DFT results

orthorhombic SrAu2(SO4)4 (space group Fddd) | DFT-r2SCAN | cell volume V (Z = 8) 2975 Å³
trigonal Cd3MgS3Te (space group P3m1) | DFT-PBEsol | cell volume V 210.4 Å³ | number of formula units Z 1
rhombohedral Li2BiNbO6 (space group R-3) | SevenNet-l3i5 (machine-learned potential) | cell volume V (hexagonal axes, Z = 3) 352.0 Å³ | volume per atom 11.73 Å³
cubic Ni2PdSn (space group F-43m) | WC | cell volume V 221.7 Å³ | number of atoms in the cell 16 | volume per atom 13.85 Å³
tetragonal Ca5Nb35C39 (space group P4/m) | DFT (LDA) | cell volume V (Z = 1) 888.8 Å³
cubic TiNbBe4 (space group F-43m) | DFT-r2SCAN | cell volume V 271.7 Å³ | number of formula units Z 4
trigonal CdZnO2 (space group P3m1) | PET-OMat-S (machine-learned potential) | cell volume V 175.6 Å³ | number of formula units Z 3
orthorhombic LuIrGa2 (space group Cmcm) | DFT-r2SCAN | cell volume V 280.6 Å³ | number of formula units Z 4 | volume per atom 17.54 Å³